Calculated properties

Formula, Space group, System, Theory, Lowest zone-center optical phonon frequency (negative if imaginary) [cm^-1]
La₂ZnPtO₆, R3̄, -, DFT-PBEsol, 40.85
Co₂NiAl, P4/mmm, uniaxially strained by -3% along [110], HSE03, 171.9